First-principles data

compound & symmetry & theory & result \\
\hline
Hf$_3$Mg$_2$Sc$_2$ & Cmmm & r2SCAN & energy above hull 84 meV/atom; cohesive energy 4.30 eV/atom; states at Fermi level 1.13 per eV per atom; unenhanced Sommerfeld coefficient 18.62 mJ/(mol K²); density 6.79 g/cm³; formation energy with spin-orbit coupling 0.059 eV/atom \\
half-Heusler lithium zinc arsenide (LiZnAs) & - & PBEsol & lowest optical phonon at the zone centre (negative if imaginary) 183.2 cm⁻¹; mean linear thermal expansion coefficient at 300 K 16.47 10⁻⁶/K; mean Grüneisen parameter at 300 K 1.350; heat capacity at constant pressure at 300 K 69.27 J/(mol K); entropy at 298.15 K 89.10 J/(mol K) \\
Cu$_6$Pd$_{12}$Nb & R$\bar{3}$ & r2SCAN & energy above hull 34 meV/atom; cohesive energy 4.33 eV/atom; states at Fermi level 0.37 per eV per atom; unenhanced Sommerfeld coefficient 16.5 mJ/(mol K²); density 10.89 g/cm³ \\
Al$_2$GaSb$_3$ & P3m1 & PET-OMAD-S (machine-learned potential) & entropy at 298.15 K 211.02 J/(mol K) \\
Zn$_2$AuBa$_6$ & C2/m & r2SCAN & energy above hull 54 meV/atom; cohesive energy 2.30 eV/atom; states at Fermi level 0.87 per eV per atom; unenhanced Sommerfeld coefficient 18.36 mJ/(mol K²); density 4.79 g/cm³; formation energy with spin-orbit coupling -0.232 eV/atom \\
Mg2CoSn & P63/mmc & PBEsol+DMFT & electronic heat capacity coefficient γ 7.352 mJ/(mol K²) \\
Mo2GaC & P-6m2 & PBEsol+DMFT & electronic heat capacity coefficient γ 5.896 mJ/(mol K²) \\
ScLaTe$_2$ & R$\bar{3}$m & r2SCAN+rVV10 & energy above hull 50 meV/atom; cohesive energy 4.92 eV/atom; states at Fermi level 0.67 per eV per atom; unenhanced Sommerfeld coefficient 6.36 mJ/(mol K²); density 6.25 g/cm³; formation energy with spin-orbit coupling -1.544 eV/atom \\